[HSE06 hybrid DFT] K2AgBi(100) [No. 63], K-terminated, with AgBi beneath, from the bulk band edges: surface ionization energy = 2.40 eV
[r2SCAN meta-GGA] KCu2P [No. 141]: energy above hull = 86 meV/atom, cohesive energy = 3.24 eV/atom, density = 3.47 g/cm³